Simulation summary

formula  experiment  theory  E_above_hull [meV/atom]  cohesive energy (E_coh) [eV/atom]  theoretical density [g/cc]
melilite-type Sr2MnGe2OS6  density = 3.45 g/cm³ (tetragonal, calculated from lattice parameters, X-ray)  r2SCAN  0.0  4.40  3.43